Calculated properties

We ran DFT (r2SCAN) on hexagonal VB₂ and found that its ρa(300 K) is 9.2 μΩ cm and its resistivity parallel to c at 300 K is 6.4 μΩ cm. Measurements on it find a resistivity of 13 μΩ cm and a resistivity of 23 μΩ cm (AlB2 type).